DFT results

## trigonal BiGaSe<sub>2</sub>Te (space group P3m1, no. 156)
r2SCAN+D3(BJ) results
volume of the conventional unit cell (Z = 3): 405.7 Å³

## troilite (FeS) (space group P-62c)
r2SCAN+rVV10 results
volume of the conventional unit cell (24 atoms): 356.2 Å³

## rhombohedral Ag<sub>3</sub>Cl<sub>4</sub> (space group R-3m, no. 166)
r2SCAN+rVV10 results
volume of the conventional unit cell (hexagonal axes, Z = 3): 460.5 Å³

## Cu2Al (space group I4/mmm)
r²SCAN results
volume of the conventional unit cell: 73.80 Å³
number of formula units Z: 2

## monoclinic PtRuNi<sub>2</sub>Si<sub>4</sub> (space group Pm, no. 6)
r²SCAN results
volume of the conventional unit cell: 105.9 Å³
number of formula units Z: 1
volume per atom: 13.23 Å³

## monoclinic LaYCu<sub>2</sub>S<sub>2</sub>Te<sub>2</sub> (space group Pc, no. 7)
PET-MAD-S 1.6+D3(BJ) (machine-learned potential) results
volume of the conventional unit cell (16 atoms): 356.6 Å³
volume per atom: 22.29 Å³

## antifluorite disodium selenide
r2SCAN+D3(BJ) results
volume of the conventional unit cell: 303.4 Å³
number of atoms in the cell: 12

## orthorhombic CaAg<sub>4</sub>Al (space group Cmmm, no. 65)
r²SCAN results
volume of the conventional unit cell (Z = 2): 240.6 Å³

## antifluorite lithium sulphide
r2SCAN+D4 results
volume of the conventional unit cell: 182.4 Å³
number of formula units Z: 4
volume per atom: 15.20 Å³

## delta-caesium lead iodide (space group Pnma, no. 62)
BEEF-vdW results
volume of the conventional unit cell: 1003 Å³
number of formula units Z: 4

## Sc4CSe2S (space group Cmmm)
BLYP results
volume of the conventional unit cell: 303.7 Å³
number of formula units Z: 2
volume per atom: 18.98 Å³

## tetragonal Cu<sub>2</sub>MoO<sub>4</sub> (space group I4<sub>1</sub>/a, no. 88)
r2SCAN+U results
volume of the conventional unit cell: 501.2 Å³
number of formula units Z: 4

## trigonal LaFePoO<sub>6</sub> (space group P-31c, no. 163)
r2SCAN+U results
volume of the conventional unit cell (Z = 2): 258.1 Å³

## tetragonal CsLiCoF<sub>4</sub> (space group P4/mmm, no. 123)
r²SCAN results
volume of the conventional unit cell (Z = 1): 112.3 Å³

## monoclinic RbCuMoBr<sub>6</sub> (space group C2, no. 5)
r2SCAN+U+rVV10 results
volume of the conventional unit cell: 588.8 Å³
number of formula units Z: 2

## RbNaTeI6 (space group P312)
PBEsol results
volume of the conventional unit cell: 420.9 Å³
number of atoms in the cell: 9